Computed values

Q: What does PBEsol give for GaHg2KTe4 [I-42m]?
A: The cell volume V is 555.1 Å³ and the number of atoms in the cell is 16.

Task: estimate the PBEsol result for AgNaBeSiSe4 [I-4].
Answer: volume of the conventional unit cell (16 atoms) 359.3 Å³